r2SCAN+rVV10 run on La₅Sb₂AsN in #123 finished: cell volume = 268.7 Å³, number of atoms in the cell = 9